Computed values

Al4As2O9 in Pbam by r2SCAN meta-GGA -> magnetic moment 0.00 μB/formula unit
beryllium hafnium telluride (BeHfTe) in Cmcm by r2SCAN+rVV10 -> magnetic moment 0.00 μB/formula unit
VNi4Pt intermetallic in P21/m by r2SCAN meta-GGA -> magnetic moment 1.33 μB/formula unit
LaPdHg2 in Cmcm by DFT (PBE) -> magnetic moment 0.00 μB/formula unit
yttrium tin telluride (Y3SnTe2) in C2/c by r2SCAN meta-GGA -> magnetic moment 0.00 μB/formula unit
sodium copper telluride (NaCu3Te2) in R-3m by r2SCAN meta-GGA -> magnetic moment 0.00 μB/formula unit
Sc5Rh2In4 intermetallic in Pbam by r2SCAN meta-GGA -> magnetic moment 0.00 μB/formula unit
strontium palladium silicide (SrPd4Si2) in Cmmm by r2SCAN meta-GGA -> magnetic moment 0.00 μB/formula unit
lithium iron phosphide (Li4FeP2) in Immm by HSE06 hybrid DFT (remark: another spin order may be lower) -> magnetic moment 3.04 μB/formula unit
lanthanum yttrium aluminum oxide (LaY2Al5O12) in I41/acd by r2SCAN meta-GGA -> magnetic moment 0.00 μB/formula unit
yttrium iron oxide (YFeO2) in R-3m by r2SCAN meta-GGA -> magnetic moment 0.00 μB/formula unit
bismuth indium selenide (BiInSe3) in R3m by HSE06+D3 -> magnetic moment 0.00 μB/formula unit
SrSnV2MoO11 in Cc by r2SCAN meta-GGA -> magnetic moment 0.00 μB/formula unit
lithium uranium oxide (Li4UO5) in I4/m by r2SCAN meta-GGA -> magnetic moment 0.00 μB/formula unit
spinel CuRh4FeS8 in F-43m by DFT (PBEsol) (remark: other calculations of this phase find no net moment) -> magnetic moment 3.75 μB/formula unit
magnesium manganese vanadium oxide (MgMnVO4) in C2221 by r2SCAN+U -> magnetic moment 0.00 μB/formula unit
RbLi2I2Br in Imm2 by r2SCAN meta-GGA -> magnetic moment 0.00 μB/formula unit
CdZnIn4Se4S4 in Pm by r2SCAN+rVV10 -> magnetic moment 0.00 μB/formula unit
BiCuSCl2 in Cmcm by HSE06+D3 -> magnetic moment 0.00 μB/formula unit
Gd2Zn2O5 in Pnma by r2SCAN meta-GGA -> magnetic moment 0.00 μB/formula unit
cerium tungsten boride (CeW4B4) in P42/n by DFT (PBE) -> magnetic moment 0.00 μB/formula unit
potassium manganese selenide (K2MnSe2) in Ibam by HSE06 hybrid DFT -> magnetic moment 0.00 μB/formula unit
CsHgBi intermetallic in Cmcm by DFT (PBE) -> magnetic moment 0.00 μB/formula unit
tantalum vanadium nitride (TaV2N3) in P-6m2 by r2SCAN meta-GGA -> magnetic moment 0.00 μB/formula unit